Computed values

Task: estimate the hybrid DFT (HSE06) result for S on As's site next to Te on As's site in zinc-blende GaAs (F-43m) (remark: the host may rearrange around S_As–Te_As(0)).
Answer: μ_spin(q = 0) 0 μB

Task: estimate the DFT (LDA) result for GaAlN₂ (R-3m) (remark: doubtful: it includes the strain energy of another functional's geometry).
Answer: energy relative to the ordered P-3m1 structure 7.271 meV atom⁻¹

Q: What does DFT (r2SCAN) give for alpha-aluminium oxide?
A: The ε_inf is 3.05.
When it is measured, the electronic permittivity is 3.1 (single crystal, 300 K).

Q: What does HSE06 + SOC give for conduction electrons in InAg₅F₈ (C2/m)?
A: The S (900 K, doping 1e+18 cm⁻³) is -545 μV/K, the S (900 K, doping 1e+19 cm⁻³) is -348 μV/K and the S (900 K, doping 1e+20 cm⁻³) is -164 μV/K.

Task: estimate the DFT (r2SCAN) result for the neutral O interstitial in AlPt₂ (I4/mmm) (calculated in a cell of 27 atoms).
Answer: density of states N(E) averaged over approximately EF ± 0.4 eV 0.331 states/eV per atom

Q: What does DFT (r2SCAN) give for Cu₄Zr₃Hf (Cm)?
A: The color coordinate L* is 79, the colour parameter a* is 1, the CIELAB b* (+ yellow, − blue) is 13 and the metric chroma C*ab is 13.

Task: estimate the DFT (PBEsol) result for a neutral F-site vacancy in CdMgRb₂F₆ (Fm-3m) (calculated in a cell of 30 atoms) (remark: doubtful).
Answer: total spin magnetic moment of the cell 0.376 μB and max. atomic spin moment ms 0.064 μB

Task: estimate the DFT (r2SCAN) result for WMnAg₂O₆ (R3).
Answer: absorption edge at α = 10 μm⁻¹ 2.048 eV, optical reflectivity at a wavelength of 589 nm 28.85 %, real refractive index (589 nm) 3.235, optical constant k at λ = 589 nm 0.502, real refractive index (193 nm) 1.631 and optical constant k at λ = 193 nm 1.056